rhombohedral Tl$_{2}$BiInBr$_{6}$ [R3, #146]
functional: r2SCAN shifted to the HSE06 gap+SOC
index of refraction at 589 nm for light polarized perpendicular to the c-axis: 2.99
index of refraction for c-polarized light (589 nm): 2.82